When Mn6GaC [R-3] is calculated with r²SCAN, the energy above the convex hull is 51 meV per atom, the E_coh is 3.80 eV per atom, the DOS at E_F is 0.74 per eV per atom, the Sommerfeld parameter γ from the bare DOS at E_F is 14.00 mJ/(mol K²) and the density is 6.60 g/cc.
When trigonal CaYCu₂Sn₂ [#164] is calculated with r²SCAN, the energy above the convex hull is 32 meV per atom, the E_coh is 3.98 eV per atom, the DOS at E_F is 0.49 per eV per atom, the Sommerfeld parameter γ from the bare DOS at E_F is 6.90 mJ/(mol K²), the density is 6.07 g/cc and the ΔH_f (incl. SOC) is -0.560 eV per atom.
We ran r²SCAN on a-Ni₅₉Zr₃₄Cu₇ (remark: a learned potential made the glass) and found that its electronic density of states at the Fermi energy is 0.70 per eV per atom and its Sommerfeld constant from the bare density of states is 1.9 ×10⁻⁴ k_B/K per atom.
We ran r²SCAN on BaCa3Mg4 [P4/mmm] and found that its energy above the convex hull is 49 meV per atom, its E_coh is 1.94 eV per atom, its DOS at E_F is 0.86 per eV per atom, its Sommerfeld parameter γ from the bare DOS at E_F is 16.16 mJ/(mol K²) and its density is 2.17 g/cc.